crystal & symmetry & case & method & peak τ-scaled power factor σS²/τ at room temperature [×10¹⁰ W/(m K² s)] & peak τ-scaled power factor σS²/τ at 600 K [×10¹⁰ W/(m K² s)] & peak τ-scaled power factor σS²/τ at 900 K [×10¹⁰ W/(m K² s)] \\
\hline
Ba2S3Sr & #164 & holes in the valence band & r2SCAN+SOC & 19 & 50 & 66 \\
Ba3O5Sn & #140 & holes in the valence band & r2SCAN+SOC & 44 & 74 & 87 \\
Ag2Ga2GeO6 & #12 & electrons in the conduction band & HSE06+SOC & 2.7 & 7.5 & 14 \\
AsBa2MgP & #36 & electrons in the conduction band & HSE06+SOC & 4.2 & 14 & 27 \\
AuBaSeTe2Y & #63 & holes in the valence band & HSE06+SOC & 2.9 & 9.7 & 18 \\
Cd3Te2Se & Cc & electrons & r2SCAN+SOC & 1.2 & 3.2 & 5.7 \\
SnSe2 & R-3m & holes & HSE06+SOC & 67 & 110 & 140 \\
N2SrTi & #129 & electrons in the conduction band & HSE06+SOC & 7.5 & 14 & 20 \\